formula & space group & system & method & result \\
\hline
rhombohedral LaY$_{2}$ScSe$_{6}$ (lanthanum yttrium scandium selenide) & R3, #146 & - & r2SCAN+rVV10 & lattice vibrational free energy at 50 K 24 meV atom⁻¹; lattice vibrational free energy at 100 K 19 meV atom⁻¹; lattice vibrational free energy at 200 K -5 meV atom⁻¹; lattice vibrational free energy at 298 K -41 meV atom⁻¹; lattice vibrational free energy at 600 K -193 meV atom⁻¹; lattice vibrational free energy at 1000 K -454 meV atom⁻¹ \\
tetragonal Zr-W-Zn compound Zr$_{4}$WZn$_{3}$ & P4/mmm, #123 & - & r2SCAN & unscreened Drude plasma energy 3.37 eV; minimum principal-axis bare plasma energy ħω_p,min 2.44 eV; energy of the lowest-lying plasmon 15.60 eV; fraction of incident sunlight absorbed by an opaque specimen 45 %; luminous transmittance of a 10 nm thick film 22 %; spectral extent of optical hyperbolicity 0.00 eV \\
hexagonal Lu-Co-Al compound Lu$_{2}$CoAl$_{3}$ & P6$_{3}$/mmc, #194 & (0001) surface plane, outermost layer half a layer of Lu, subsurface 3 Al & r2SCAN & electron work function 2.8 eV \\
monoclinic GdAg$_{3}$Br$_{6}$ (gadolinium silver bromide) & C2, #5 & - & r2SCAN+rVV10 & m(Gd) 6.96 μB \\
CuPaPd$_{6}$ & P4/mmm & - & r2SCAN & unscreened Drude plasma energy 3.48 eV; minimum principal-axis bare plasma energy ħω_p,min 3.31 eV; energy of the lowest-lying plasmon 10.71 eV; fraction of incident sunlight absorbed by an opaque specimen 46 %; luminous transmittance of a 10 nm thick film 22 %; spectral extent of optical hyperbolicity 0.00 eV \\
monoclinic FeNiAs$_{4}$ (iron nickel arsenide) & P2/m, #10 & - & r2SCAN & average Bader volume of Fe 10.8 Å3; average Bader volume of Ni 11.4 Å3; average Bader volume of As 18.1 Å3 \\
tetragonal Sc-Ga-Al compound Sc$_{5}$GaAl$_{4}$ & P4/mmm, #123 & - & r2SCAN & ρλ along the worst axis 24.4 ×10⁻¹⁶ Ω m² \\
PbS$_{4}$Si & I$\bar{4}$ & - & HSE06 & electron band mass 0.85 m_e \\